{"formula": "Mo3Ni2Cu2O12", "sg": "Pnma", "xc": "r2SCAN+U", "unit cell volume (Z = 4) [Å³]": 941.6}
{"formula": "Ni2ZrSc", "sg": "Fm-3m", "xc": "DFT-r2SCAN", "unit cell volume [Å³]": 255.5, "number of formula units Z": 4}
{"formula": "Mg5BeNiS8", "sg": "Immm", "xc": "PBE0", "unit cell volume (30 atoms) [Å³]": 519.9, "volume per atom [Å³]": 17.33}
{"formula": "Bi2SnAgRb", "sg": "P-3m1", "xc": "DFT-r2SCAN", "unit cell volume [Å³]": 2853, "number of atoms in the cell": 80, "volume per atom [Å³]": 35.66}
{"formula": "δ1-MoN", "xc": "SevenNet-0 (machine-learned potential)", "unit cell volume [Å³]": 20.52, "number of formula units Z": 1}
{"formula": "Ni4CaO8", "sg": "R-3m", "xc": "DFT-PBEsol", "unit cell volume (hexagonal axes, 39 atoms) [Å³]": 456.8}
{"formula": "Ir5La2B2", "sg": "R-3m", "xc": "DFT-r2SCAN", "unit cell volume (hexagonal axes, 54 atoms) [Å³]": 850.0, "volume per atom [Å³]": 15.74}
{"formula": "Zn5S2Te3", "sg": "Imm2", "xc": "DFT-r2SCAN", "unit cell volume [Å³]": 493.5, "number of formula units Z": 2}
{"formula": "AgInSn", "sg": "P3m1", "xc": "DFT-PBEsol", "unit cell volume (Z = 1) [Å³]": 67.63, "volume per atom [Å³]": 22.54}
{"formula": "Rh9Ti7", "sg": "Pm-3m", "xc": "DFT-PBE", "unit cell volume [Å³]": 238.6, "number of formula units Z": 1}
{"formula": "Ti6ZnSn", "sg": "P-6m2", "xc": "DFT-r2SCAN", "unit cell volume [Å³]": 137.2, "number of atoms in the cell": 8}
{"formula": "Al5Sb3As2", "sg": "C2", "xc": "DFT-r2SCAN", "unit cell volume [Å³]": 533.6, "number of formula units Z": 2, "volume per atom [Å³]": 26.68}
{"formula": "Bi2SSeTe", "sg": "R3m", "xc": "PET-OMAD-S+D3(BJ) (machine-learned potential)", "unit cell volume (hexagonal axes, Z = 3) [Å³]": 409.6}
{"formula": "Mg3S2Se", "sg": "I4/mmm", "xc": "TPSS", "unit cell volume (12 atoms) [Å³]": 225.1, "volume per atom [Å³]": 18.76}
{"formula": "VMo3S8", "sg": "Pm", "xc": "r2SCAN+D3(BJ)", "unit cell volume [Å³]": 213.1, "number of formula units Z": 1}
{"formula": "La2AsSe", "sg": "R-3m", "xc": "PET-OMAD-S (machine-learned potential)", "unit cell volume (hexagonal axes) [Å³]": 338.7, "number of atoms in the cell": 12}
{"formula": "AlBa2GeP", "sg": "P21/m", "xc": "DFT-PBEsol", "unit cell volume [Å³]": 315.2, "number of atoms in the cell": 10, "volume per atom [Å³]": 31.52}
{"formula": "GaCd2AgS4", "sg": "I-42m", "xc": "MACE-MPA-0 (machine-learned potential)", "unit cell volume (16 atoms) [Å³]": 388.6}
{"formula": "NiPtCo4", "sg": "Pmm2", "xc": "DFT-PBEsol", "unit cell volume (Z = 1) [Å³]": 67.88}
{"formula": "Ca3S2Se", "sg": "P-6m2", "xc": "PET-OMat-S (machine-learned potential)", "unit cell volume [Å³]": 147.4, "number of atoms in the cell": 6, "volume per atom [Å³]": 24.56}
{"formula": "Zr2SnBaO6", "sg": "Amm2", "xc": "DFT-PBE", "unit cell volume [Å³]": 301.8, "number of formula units Z": 2}
{"formula": "SnGe3", "sg": "P3m1", "xc": "GFN1-xTB (tight binding)", "unit cell volume [Å³]": 209.8, "number of formula units Z": 2}
{"formula": "L21 GaNbCo2", "xc": "DFT-r2SCAN", "unit cell volume (Z = 4) [Å³]": 207.8}
{"formula": "SiGe7", "sg": "P-43m", "xc": "Tersoff (force field)", "unit cell volume (8 atoms) [Å³]": 178.2, "volume per atom [Å³]": 22.28}